Calculated properties

Task: estimate the r2SCAN+D4 result for Cu$_{2}$S$_{7}$W in P2$_{1}$.
Answer: formation energy -0.35 eV/atom

Q: What does DFT (r2SCAN) give for La2Ir4GaSi3 in P-4m2?
A: The formation energy is -1.05 eV/atom.

Q: What does DFT (PBEsol) give for As$_{3}$Sc$_{2}$Zr in I4/mmm?
A: The formation energy is -1.35 eV/atom.

Task: estimate the MACE-MPA-0 (machine-learned potential) result for GePdSi in P4/nmm.
Answer: formation energy -0.14 eV/atom

Q: What does PET-OMat-S (machine-learned potential) give for LaSc2In3N6 in P3m1?
A: The formation energy is -0.69 eV/atom.

Q: What does DFT (r2SCAN) give for AgCaF$_{6}$Ru in P4$_{2}$nm?
A: The formation energy is -2.46 eV/atom.

Q: What does DFT (r2SCAN) give for Cd$_{2}$O$_{7}$Zn$_{5}$ in R3m?
A: The formation energy is -1.45 eV/atom.

Task: estimate the BEEF-vdW, with its ensemble's spread result for Au$_{3}$Hf in Pmmn.
Answer: formation energy -0.41 eV/atom

Task: estimate the r2SCAN+rVV10 result for BiP$_{2}$Se$_{6}$Tl in P2$_{1}$/c.
Answer: formation energy -0.31 eV/atom

Q: What does MACE-MPA-0 (machine-learned potential) give for MgPd2Ga in P63/mmc?
A: The formation energy is -0.65 eV/atom.

Task: estimate the DFT (r2SCAN) result for Ta3Mo5 in Imm2.
Answer: formation energy -0.16 eV/atom

Task: estimate the DFT (r2SCAN) result for AgCu$_{3}$Ge$_{2}$Se$_{2}$Te$_{4}$ in P1.
Answer: formation energy -0.13 eV/atom

Q: What does r2SCAN+rVV10 give for In$_{4}$La$_{2}$RhSi$_{2}$ in I4/mmm (remark: doubtful: it includes the strain energy of another functional's geometry)?
A: The formation energy is -0.58 eV/atom.

Q: What does PET-OMAD-S (machine-learned potential) give for InN$_{3}$Sc$_{2}$ in P2/m?
A: The formation energy is -1.30 eV/atom.

Q: What does DFT (r2SCAN) give for ordered AlAs$_{0.5}$Sb$_{0.5}$ in I$\bar{4}$2d?
A: The formation energy is -0.43 eV/atom.

Q: What does PBEsol+D3(BJ) give for ordered Mg$_{0.2}$Zn$_{0.8}$S in I$\bar{4}$ (remark: doubtful: it includes the strain energy of another functional's geometry)?
A: The formation energy is -0.99 eV/atom.

Q: What does vdW-DF3-opt1 give for CGe$_{3}$Si in Ima2 (remark: doubtful: it includes the strain energy of another functional's geometry)?
A: The formation energy is 0.52 eV/atom.

Q: What does SOGGA give for PdSc$_{2}$ in Fd$\bar{3}$m (remark: doubtful: it includes the strain energy of another functional's geometry)?
A: The formation energy is -0.62 eV/atom.

Task: estimate the WC result for ordered Ta$_{0.5}$Nb$_{0.5}$V$_{2}$ in F$\bar{4}$3m (remark: doubtful: it includes the strain energy of another functional's geometry).
Answer: formation energy -0.07 eV/atom

Task: estimate the DFT (r2SCAN) result for AlAu$_{3}$CuGa in P2$_{1}$/m.
Answer: formation energy -0.19 eV/atom

Task: estimate the DFT (r2SCAN) result for Ca$_{2}$CdF$_{9}$Rb$_{3}$ in P$\bar{3}$m1.
Answer: formation energy -3.38 eV/atom

Q: What does DFT (r2SCAN) give for B$_{6}$Ti$_{4}$Zn in Cmmm?
A: The formation energy is -0.95 eV/atom.

Q: What does DFT (LDA) give for Pb$_{3}$SeTe$_{3}$Zn in P3m1?
A: The formation energy is -0.19 eV/atom.

Q: What does hybrid DFT (HSE06) give for Ag$_{2}$O$_{2}$Pb in C2/c?
A: The formation energy is -0.49 eV/atom.